YMgAlSe<sub>4</sub> (Imma, orthorhombic); HSE06; calculated least direct gap: 1.40 eV; calculated band gap with spin-orbit coupling: 1.27 eV; calculated least direct gap with spin-orbit coupling: 1.27 eV
Hf<sub>2</sub>TiN<sub>3</sub> (I4/mmm, tetragonal); r²SCAN; plasma frequency: 6.83 eV; rms Fermi velocity: 7.58 ×10⁵ m/s; resistivity times mean free path: 8.33 ×10⁻¹⁶ Ω m²; lowest plasma frequency: 3.73 eV; highest plasma frequency: 7.95 eV; resistivity times mean free path along best axis: 6.38 ×10⁻¹⁶ Ω m²
mercury(II) hydroxide nitrate (Hg(NO<sub>3</sub>)(OH)) (P2<sub>1</sub>/c, monoclinic), point defect F<sub>O</sub>, 4e (0.11, 0.63, 0.9), μ<sub>i</sub> from equilibrium with the host's decomposition phases; r2SCAN+rVV10 with HSE06 band edges; formation energy with Fermi level in mid gap: 1.13 eV
Nb<sub>3</sub>Mo<sub>2</sub>Ru (P4/mmm, tetragonal); r²SCAN; electrons per atom (filled shells, Nb 4d): 4.1; band centre from the Fermi level (filled shells, Nb 4d): -2.54 eV; electrons per atom (filled shells, Mo 4d): 5.3; band centre from the Fermi level (filled shells, Mo 4d): -2.17 eV; electrons per atom (filled shells, Ru 4d): 7.3; band centre from the Fermi level (filled shells, Ru 4d): -3.05 eV